{"formula": "GaAlAsBi", "sg": "R3m", "xc": "LDA", "volume of the conventional unit cell (hexagonal axes, 12 atoms) [Å³]": 317.4, "volume per atom [Å³]": 26.45}